## PrVOSe2 (C2/m)
PBEsol results
volume of the unit cell (Z = 4): 355.1 Å³

## CuNi2Sc (P4/mmm)
r2SCAN results
unit cell volume (4 atoms): 50.96 Å³
volume per atom: 12.74 Å³

## stannite-type AZTS
SevenNet-l3i5+D3(BJ) (machine-learned potential) results
unit cell volume: 362.3 Å³
number of atoms in the cell: 16

## Cl6Fe2Hg (P2_1/c)
r2SCAN+U+rVV10 results
cell volume V (Z = 4): 965.2 Å³
volume per atom: 26.81 Å³

## NaO2Y (C2/m)
r2SCAN+D3(BJ)-ATM results
cell volume: 109.1 Å³
number of formula units Z: 2

## N4Ti3Zr (Pm-3m)
PBEsol results
conventional cell volume: 80.40 Å³
number of formula units Z: 1
volume per atom: 10.05 Å³

## HNa3Te (Pm-3m)
MACE-MPA-0 (machine-learned potential) results
unit cell volume: 106.1 Å³
number of atoms in the cell: 5
volume per atom: 21.23 Å³

## BiB2O4F (P32)
r2SCAN results
unit cell volume: 253.2 Å³
number of atoms in the cell: 24

## CsGaSe2 (C2/c)
PBE results
cell volume V: 588.3 Å³
number of formula units Z: 4

## Nb4Ru (R-3m)
r2SCAN results
cell volume (hexagonal axes): 254.5 Å³
number of formula units Z: 3

## Li2AlF6 (P-3m1)
HSE06 results
unit cell volume (Z = 1): 168.0 Å³

## Co9Cu5 (Amm2)
SevenNet-0 (machine-learned potential) results
cell volume (Z = 2): 312.8 Å³
volume per atom: 11.17 Å³

## Bi8CGe5O24 (I-4)
r2SCANh results
volume of the unit cell: 1126 Å³
number of atoms in the cell: 76

## rhombohedral Sb2Te3 (R-3m)
PET-OMat (a learned potential that was trained on PBE), at its own relaxed structure and not DFT's results
volume of the unit cell (hexagonal axes): 543.8 Å³
number of formula units Z: 3
volume per atom: 36.25 Å³

## pre-perovskite lead titanium oxide
MACE-MPA-0 (machine-learned potential) results
volume of the conventional unit cell: 616.4 Å³
number of atoms in the cell: 40

## Fe5Ni2 (C2/m)
r2SCAN results
unit cell volume (14 atoms): 162.1 Å³